Simulation summary

| Compound | Space group | Functional | Result |
|---|---|---|---|
| K2O(110)/BP(110) interface | - | r2SCAN+rVV10 with HSE06 band edges | valence band offset E_v(film) − E_v(substrate) -2.05 eV; conduction band offset E_c(film) − E_c(substrate) -0.78 eV |
| R-3 ZnPtF6(01-12) on Pna21 CdP2(010) | - | r2SCAN+rVV10 | W_sep 0.55 J/m²; minimum atom–atom distance between film and substrate 2.28 angstrom; interfacial dipole shift 2.63 eV |
| LaNb2Os2 | I4/mmm | DFT-r2SCAN | average interband contribution to Im(ε) in the 800–2500 nm range 29 |
| TiPd2Pt3 | Cmmm | DFT-r2SCAN | interband part of Im ε(ω) at a photon energy of 3 eV 22; interband part of Im ε(ω) at a photon energy of 5 eV 5.5 |
| Ge5As2Te8 | P-3m1 | GW (G0W0@HSE06) | calculated E_g (direct) 0.35 eV; spectral weight of the quasiparticle peak at the VBM 0.78; renormalisation factor Z at the conduction-band minimum 0.77 |
| KMnSb | P4/nmm | r2SCAN+rVV10 | phonon contribution to the Helmholtz free energy (T = 50 K) 22 meV atom⁻¹; phonon contribution to the Helmholtz free energy (T = 100 K) 17 meV atom⁻¹; phonon contribution to the Helmholtz free energy (T = 200 K) -8 meV atom⁻¹; phonon contribution to the Helmholtz free energy (T = 298 K) -45 meV atom⁻¹; phonon contribution to the Helmholtz free energy (T = 600 K) -200 meV atom⁻¹; phonon contribution to the Helmholtz free energy (T = 1000 K) -466 meV atom⁻¹ |
| MgZnSe2 | I-42d | r2SCAN+rVV10 | percentage change in lattice constant a for a volume change of 1% 0.33; linear strain along c (%) per 1% increase in volume 0.34 |
| AgSnO(AsO4) | C2/c | DFT-r2SCAN | energy spacing of the two uppermost valence bands 0.22 eV |